CuAgIrBr6 in R3; rVV10; unit cell volume (hexagonal axes, 27 atoms) 691.8 Å³
MgHg4SeTe4 in Imm2; PBEsol; unit cell volume 664.4 Å³; number of formula units Z 2; volume per atom 33.22 Å³
η-Hf3N2; r2SCAN; unit cell volume (hexagonal axes) 207.9 Å³; number of atoms in the cell 15
Li3Cu3N2 in R32; r2SCAN; unit cell volume (hexagonal axes) 323.3 Å³; number of formula units Z 3
half-Heusler TbNiSb; r2SCAN; unit cell volume 254.0 Å³; number of atoms in the cell 12; volume per atom 21.17 Å³
Ca4MnCoTa2O12 in P-1; SevenNet-0 (machine-learned potential); unit cell volume (Z = 1) 240.3 Å³
Cs2SbBrCl6 in Fm-3m; r2SCAN+rVV10; unit cell volume (40 atoms) 1349 Å³
GdLuO3 in Pnma; r2SCAN; unit cell volume (20 atoms) 274.8 Å³
Sr3Zr2Nb2O12 in R-3m; r2SCAN; unit cell volume (hexagonal axes, Z = 3) 799.1 Å³
MgZnGa in P4/nmm; r2SCAN; unit cell volume 106.1 Å³; number of atoms in the cell 6
Co5NiAl6 in Cmmm; r2SCAN; unit cell volume (24 atoms) 271.8 Å³
ZrHfN2 in P4/mmm; PBEsol; unit cell volume 46.25 Å³; number of atoms in the cell 4; volume per atom 11.56 Å³
Ni4Al3Sn in P4/mmm; r2SCAN; unit cell volume (Z = 1) 101.0 Å³; volume per atom 12.63 Å³
MgHgSi2P4 in I-4; r2SCAN; unit cell volume 334.9 Å³; number of formula units Z 2; volume per atom 20.93 Å³
Cu2Pt(NH3)2(CN)6 in P-3m1; r2SCAN+rVV10; unit cell volume 295.1 Å³; number of atoms in the cell 23; volume per atom 12.83 Å³
ScTi3N4 in Cmmm; PBEsol; unit cell volume (Z = 2) 154.8 Å³; volume per atom 9.674 Å³
AlGa3P4 in P-43m; PBEsol; unit cell volume 164.8 Å³; number of atoms in the cell 8
iridarsenite (IrAs2) in P21/c; r2SCAN+rVV10; unit cell volume 209.9 Å³; number of formula units Z 4
YAuSn in P63mc; PBEsol; unit cell volume (6 atoms) 136.8 Å³
LaRuIrB2 in I-4m2; r2SCAN+rVV10; unit cell volume 156.9 Å³; number of formula units Z 2
rock salt CaSe; PBE; unit cell volume 211.5 Å³; number of atoms in the cell 8; volume per atom 26.44 Å³
WMoIrPt in Pmmm; optPBE-vdW; unit cell volume 61.66 Å³; number of formula units Z 1
NaPt3P in P4/nmm; r2SCAN; unit cell volume (Z = 2) 169.7 Å³
FrAg3S2 in P-3m1; r2SCAN; unit cell volume (Z = 1) 193.8 Å³
MgHgS2 in P-4m2; MS2; unit cell volume (4 atoms) 97.16 Å³; volume per atom 24.29 Å³
CaLaBiZrO6 in R3; BLYP; unit cell volume (hexagonal axes, Z = 3) 483.4 Å³
ThOsIrSiP in P4/nmm; r2SCAN; unit cell volume 169.2 Å³; number of atoms in the cell 10; volume per atom 16.92 Å³
GaAlP2 in Pmc21; PET-MAD-S 1.6+D3(BJ) (machine-learned potential); unit cell volume 161.2 Å³; number of formula units Z 2; volume per atom 20.15 Å³
MgGeP2 in I-42d; SevenNet-0 (machine-learned potential); unit cell volume 362.0 Å³; number of formula units Z 4
Ba5In4Te4S7 in Imm2; B3LYP; unit cell volume 1371 Å³; number of formula units Z 2
GaVO4 in C2221; r2SCAN; unit cell volume 437.5 Å³; number of formula units Z 4
Cs2SnGeF6 in Pm; rev-vdW-DF2; unit cell volume 233.5 Å³; number of atoms in the cell 10; volume per atom 23.35 Å³